- tetragonal Al4CuIr3 (P4/mmm, No. 123): BEEF-vdW electronic density of states near the Fermi level (within about 0.2 eV) 0.208 states/eV per atom
- RuIrO4 (Cmmm), +2% uniaxial strain along [010]: optB88-vdW electronic density of states near the Fermi level (within about 0.2 eV) 0.495 states/eV per atom, E(ε) − E(0) 5.541 meV atom⁻¹, uniaxial stress (+ tensile, − compressive) 8.109 GPa
- orthorhombic CrV2C2 (Cmc21, No. 36): r²SCAN electronic density of states near the Fermi level (within about 0.2 eV) 0.643 states/eV per atom
- orthorhombic Ru5Ir (Cmmm, No. 65), under biaxial strain of -2% in the (001) plane: TM electronic density of states near the Fermi level (within about 0.2 eV) 0.981 states/eV per atom
- rhombohedral MoGeO2 (R-3m, No. 166), (11-20) surface, slab thickness = 5.6 Å: r2SCAN+rVV10 electronic density of states near the Fermi level (within about 0.2 eV) 0.261 states/eV per atom
- tetragonal InNiZr2 (P4/mmm, No. 123): AM05 (remark: doubtful) electronic density of states near the Fermi level (within about 0.2 eV) 1.047 states/eV per atom
- AlPt2Zn2Ga2 (R-3m), on the lattice of MgPt2Zn2Ga2: HSE electronic density of states near the Fermi level (within about 0.2 eV) 0.266 states/eV per atom
- tetragonal Zn2AuLa3 (P4/mmm, No. 123), (110) surface, slab thickness = 7.9 Å: HISS (remark: doubtful) electronic density of states near the Fermi level (within about 0.2 eV) 0.848 states/eV per atom
- hexagonal copper(II) sulphide (P63/mmc, No. 194): HSE electronic density of states near the Fermi level (within about 0.2 eV) 0.601 states/eV per atom, average v_F 4.422 10⁵ m/s
- orthorhombic NiIrGeSi (Pmc21, No. 26): r²SCAN electronic density of states near the Fermi level (within about 0.2 eV) 0.317 states/eV per atom
- orthorhombic Zn5PtLa6 (Cmmm, No. 65), (010) surface, slab thickness = 7.8 Å: vdW-DF3-opt1 electronic density of states near the Fermi level (within about 0.2 eV) 1.096 states/eV per atom
- monoclinic Co2La4Mg3 (P2/m, No. 10), (110) surface, slab thickness = 9.9 Å: HSE electronic density of states near the Fermi level (within about 0.2 eV) 0.669 states/eV per atom
- NiPd2Pt2Fe4, (100) film, ~11 Å thick, indexed on the ordered crystal's axes: r²SCAN electronic density of states near the Fermi level (within about 0.2 eV) 0.695 states/eV per atom, near-E_F spin polarization -50.76 %, largest single-site spin moment (m_max) 3.231 μ_B
- tetragonal CuScZr (P4/nmm, No. 129), keeping the ZrTiCu lattice: WC electronic density of states near the Fermi level (within about 0.2 eV) 1.185 states/eV per atom
- A15 niobium-three-tin, (001)-plane biaxial strain: +3%, cell clamped out of plane: LAK electronic density of states near the Fermi level (within about 0.2 eV) 1.169 states/eV per atom
- orthorhombic AgPt2PdO6 (Cmmm, No. 65), under biaxial strain of +0.8% in the (001) plane: r²SCAN electronic density of states near the Fermi level (within about 0.2 eV) 0.388 states/eV per atom, E(ε) − E(0) 1.518 meV atom⁻¹, avg. in-plane stress (+ = tension) 2.765 GPa